Simulation summary

Q: What does r²SCAN+U give for KTl2NpF8 (I-4m2)?
A: The unit cell volume is 439.2 Å³ and the number of formula units Z is 2.